{"compound": "MoK3O4", "space_group": "#31", "method": "r2SCAN+U", "hole effective mass along a [m_0]": 8.3, "effective hole mass parallel to b [m_0]": 13, "mh* along c [m_0]": 39}